CdCsP3O9 [Pnma] was studied in r2SCAN, where its mean electron effective mass equals 0.53 m_e. Within r²SCAN+U, Fe4K14O13 [P21/c] is found to have a mean electron effective mass of 0.60 m_e. WLa2O6 [P212121] was studied in r2SCAN, where its mean electron effective mass equals 3.30 m_e. Within r2SCAN, RbLiSO3·2H2O [Cm] is found to have a mean electron effective mass of 1.80 m_e. Rh(SO4)F [P-1] was studied in r2SCAN, where its mean electron effective mass equals 2.80 m_e. Within r2SCAN, Ga4In2Te5Se [Cm] is found to have a mean electron effective mass of 0.21 m_e. C7H8S [P21/c] was studied in r²SCAN+rVV10, where its mean electron effective mass equals 3.00 m_e. Within r²SCAN+rVV10, CuYFr2Br6 [Fm-3m] is found to have a mean electron effective mass of 0.47 m_e. GaK3H6 [Cmc21] was studied in r2SCAN, where its mean electron effective mass equals 0.98 m_e. Within r2SCAN, RbKNaP [P63mc] is found to have a mean electron effective mass of 0.17 m_e. Within r2SCAN, Na2PbNpF8 [Pmmm] is found to have a mean electron effective mass of 25.00 m_e. Within r²SCAN+U, wurtzite cobalt monoxide is found to have a mean electron effective mass of 0.39 m_e.